Calculated properties

crystal	space group	system	theory	result
C2HN3	Cmc21	at 300 K	r2SCAN meta-GGA	lattice thermal conductivity along the b axis within a single 100 nm grain 48 W/(m K)
Y2NBr2Cl	C2/m, #12	300 K	r²SCAN+rVV10	intragranular κ_lat along the a axis (grain size 100 nm) 0.93 W/(m K); lattice thermal conductivity along the b axis within a single 100 nm grain 5.2 W/(m K); grain-interior phonon thermal conductivity parallel to c at 100 nm grain size 1.5 W/(m K)